Computed values

| Compound | Space group | Case | Theory | Calculated VBM–CBM gap [eV] | experiment |
|---|---|---|---|---|---|
| AuPd2 | Fm-3m | - | rev-vdW-DF2 | 0.00 | - |
| triclinic C4H10Se | #1 | (010) biaxial strain, ε = +1.5% | DD-r2SCANH | 6.61 | - |
| tetragonal Au2MgS2 | #139 | - | r2SCAN+rVV10 | 0.00 | - |
| orthorhombic MoS3 | #62 | - | mTASK | 1.23 | - |
| orthorhombic BaMnS4Sn | #43 | - | r2SCAN+rVV10 | 2.20 | band gap = 1.9 eV (orthorhombic) |
| rhombohedral Al2As2Sr | #166 | - | HSE06 hybrid DFT | 0.59 | - |
| La3IrSi2 | Pnma | - | r2SCAN meta-GGA | 0.00 | - |
| monoclinic AlGa2Te3 | #12 | - | r2SCAN+rVV10 | 1.54 | - |
| Zr2Co2NiPd | C2/m | - | MGGAC | 0.00 | - |
| tetragonal FeHfPd6 | #123 | (001) biaxial strain, ε = -0.8% | PBEsol+DMFT | 0.00 | - |
| triclinic Ag15AuSe8Sn8Te16 | #1 | - | HSE06 hybrid DFT | 0.49 | - |
| rhombohedral Cl8K2Mn3 | #166 | - | HSE06 hybrid DFT | 4.90 | - |
| BiAl(BO3)2 | R-3c | - | r2SCAN meta-GGA | 4.68 | - |
| tetragonal Cu3Ga4MgY2 | #115 | - | r2SCAN meta-GGA | 0.00 | - |
| monoclinic Ca2In2Ni | #12 | - | r2SCAN meta-GGA | 0.00 | - |
| orthorhombic F6Te | #62 | - | HSE06 hybrid DFT | 7.16 | - |